First-principles data

1. W0.738Mo0.262S2 [P63/mmc], randomly substituted solid solution: hybrid DFT (HSE06) calculated E_g 1.54 eV
2. KBa3RhO6 [R-3c]: r2SCAN shifted to the HSE06 gap ordinary refractive index at 589 nm 2.22, refractive index n_c at 589 nm 2.20
3. Sr(OH)I [C2/m]: DFT (r2SCAN) calculated direct gap E_g^dir 4.58 eV, calculated band-gap energy (incl. SOC) 4.35 eV
4. Bi2InCrO6 [P21/c]: r2SCAN+U valence band effective density of states N_v at 300 K 6.7e+19 per cm³, ΔE to next VB (same spin) 0.13 eV, ΔE to VB top of opposite spin 0.59 eV
5. K2Zr(BO3)2 [R-3m], vacant K site: r2SCAN with HSE06 band edges (remark: further charges may be stable) emission bandwidth at 300 K for electron capture by a center of charge 0 0.73 eV
6. TiCoSi [P4/nmm]: OFR2 volume 13.0 Å^3/atom
7. CoC8O4F4·4H2O (101) [P-1], outermost layer H (out of OH), subsurface O (out of OH) and H, from the bulk band edges: hybrid DFT (HSE06) surface ionization potential 6.50 eV
8. Fe2VGa [P4/mmm]: DFT (r2SCAN) magnetic moment per atom 0.00 Bohr magnetons per atom
9. Bi2Si3O9 [P63/m], negative charge carriers (e⁻): HSE06+SOC Seebeck coefficient at 300 K and a carrier concentration of 1e+18 cm⁻³ -548 μV/K, Seebeck coefficient at 300 K and a carrier concentration of 1e+19 cm⁻³ -352 μV/K, Seebeck coefficient at 300 K and a carrier concentration of 1e+20 cm⁻³ -167 μV/K, Seebeck coefficient at 300 K and a carrier concentration of 1e+21 cm⁻³ -55 μV/K
10. Nb4GeC2Sb (11-20) [P-6m2], 8.2 Å film: DFT-PBEsol D(E) averaged from about 0.2 eV below to about 0.2 eV above E_F 0.680 states/eV per atom
11. Bi3In5S12 [C2/m], interstitial S, in the growth that favours it most: r2SCAN with HSE06 band edges (remark: further charges may be stable) ΔH_f (E_F = E_VBM + E_g/2) 0.69 eV
12. argutite (GeO2), +0.8% uniaxial strain along [001]: revPBE0 calculated E_g 4.38 eV; vs observed: unstrained GeO2 (rutile, P42/mnm): band gap = 4.68 eV
13. GeSi2O6 [C222], -0.8% biaxial strain in the (001) plane: PET-OMAD-S (machine-learned potential) volume 14.6 Å^3/atom
14. Sc3Ru2Pd [P4/mmm]: DFT (r2SCAN) Pd quadrupolar coupling constant C_Q (absolute value) 96.3 MHz, maximum palladium nuclear quadrupole resonance (NQR) frequency 28.9 MHz
15. C10H7Br3N2O [P-1]: r2SCAN+rVV10 density-of-states mass of conduction electrons 4.0 m_e, effective DOS N_c (T = 300 K) 2e+20 per cm³, energy offset of the second conduction band from the first 0.16 eV, effective mass (holes) 8.8 m_e, m_dh* 9.7 m_e, valence band effective density of states N_v at 300 K 7.5e+20 per cm³
16. CsKLiBi [R3m]: hybrid DFT (HSE06) calculated direct gap E_g^dir 0.49 eV, calculated band-gap energy (incl. SOC) 0.00 eV